DFT results

Within DFT-r2SCAN, LiNi6Ga5O16 [C2] is found to have a site magnetic moment (max.) of 1.63 μB, a magnetization of 0.00 T and an energy by which FM order is favored over the best competing order of -2 meV per magnetic atom.
Y3N [P3m1] was studied in DFT-r2SCAN (remark: the magnetic order is undecided), where its site magnetic moment (max.) equals 0.43 μB, its magnetization equals 0.16 T, its spin polarization ratio at the Fermi energy (absolute value) equals 15 % and its energy by which FM order is favored over the best competing order equals 0.0 meV per magnetic atom.
Within DFT-r2SCAN, Ta2Co3Ni [R-3m] is found to have a site magnetic moment (max.) of 1.62 μB, a magnetization of 0.80 T, a spin polarization ratio at the Fermi energy (absolute value) of 4 % and an energy by which FM order is favored over the best competing order of 16 meV per magnetic atom.
TiRu2O7 [P21212] was studied in r2SCAN+rVV10, where its site magnetic moment (max.) equals 1.07 μB, its magnetization equals 0.00 T and its spin polarization ratio at the Fermi energy (absolute value) equals 0.00 %.